{"formula": "rubidium vanadium chloride Rb3V2Cl9", "sg": "#194", "xc": "r2SCAN + SOC", "orbital moments (spins along c, V) [μB]": -0.018, "orbital moments (spins along a, V) [μB]": -0.037}
{"formula": "La2Fe3Co", "sg": "R-3m", "xc": "r2SCAN + SOC", "orbital moments (spins along c, Co) [μB]": 0.076, "orbital moments (spins along a, Co) [μB]": 0.080}
{"formula": "NbFePd6 intermetallic", "sg": "#123", "xc": "r2SCAN + SOC", "orbital moments (spins along b, Nb) [μB]": -0.003, "orbital moments (spins along c, Nb) [μB]": 0.000}
{"formula": "iron cobalt silicide FeCoSi", "sg": "#194", "xc": "r2SCAN + SOC", "orbital moments (spins along c, Co) [μB]": 0.033, "orbital moments (spins along a, Co) [μB]": 0.039}
{"formula": "hafnium cobalt phosphide Hf2CoP2", "sg": "#194", "xc": "r2SCAN + SOC", "orbital moments (spins along [120], Co) [μB]": 0.063}
{"formula": "Cu4BrCl5", "sg": "#59", "xc": "r2SCAN + SOC", "orbital moments (spins along a, Br) [μB]": 0.004, "orbital moments (spins along c, Br) [μB]": 0.005}
{"formula": "CoPt4Cu2 intermetallic", "sg": "#65", "xc": "r2SCAN + SOC", "orbital moments (spins along a, Co) [μB]": 0.087, "orbital moments (spins along a, Cu) [μB]": -0.004, "orbital moments (spins along b, Cu) [μB]": -0.005}
{"formula": "magnesium cobalt germanide Mg2Co3Ge", "sg": "#166", "xc": "r2SCAN + SOC", "orbital moments (spins along c, Co) [μB]": 0.085, "orbital moments (spins along a, Co) [μB]": 0.062}